Simulation summary

## orthorhombic Rh5Ca2B4 (space group Fmmm, no. 69)
r²SCAN results
cell volume (Z = 4): 599.3 Å³

## Ni2In3 (space group P-3m1)
GGA-PBEsol results
cell volume: 86.67 Å³
number of atoms in the cell: 5